[r²SCAN] SrNi₂Si in P6₃/mmc, no. 194: reflectance (450 nm) = 48 %, reflectance (550 nm) = 48 %, reflectance (633 nm) = 47 %, reflectance (650 nm) = 49 %
[r²SCAN] Ca2Rh3CuAs4 in P-4m2: reflectance (450 nm) = 34 %, reflectance (550 nm) = 46 %, reflectance (633 nm) = 55 %, reflectance (650 nm) = 58 %
[r²SCAN] tungsten digermanide (WGe₂) in I4/mmm, no. 139: interband ε2 (0.5 eV) = 2.4, interband ε2 (0.75 eV) = 2.7, interband ε2 (1 eV) = 3.0, interband ε2 (1.25 eV) = 5.0, interband ε2 (1.5 eV) = 8.2, interband ε2 (2 eV) = 31
[r²SCAN] orthorhombic Er₅Si₄ (remark: 4f moments left out): log moment slope with log volume = 0.96, hydrostatic bulk modulus = 81.4 GPa
[r²SCAN] La₃Ru₈P₈ in P4/mmm, no. 123: colour CIELAB (L*) = 73, colour CIELAB (a*) = -3, colour CIELAB (b*) = 0.00, colour CIELAB (C*) = 3
[r²SCAN] Ho₂Al₃Ge₄ in Cmce, no. 64: elastic constant (C44) = 61.8 GPa, elastic constant (C55) = 43.4 GPa, elastic constant (C66) = 48.4 GPa
[r²SCAN] wurtzite AlN in P63mc, Ge on Al's site next to Si on Al's site: metastable transition level above valence band (+2/+1) = 3.73 eV, metastable transition level above valence band (+1/0) = 3.22 eV, metastable transition level above valence band (0/-1) = 4.80 eV, metastable transition level above valence band (-1/-2) = 4.81 eV
[r²SCAN+SOC] C₁₂H₁₃ClO in Cc, no. 9: valence spin splitting = 0.00 meV, conduction spin splitting = 0.00 meV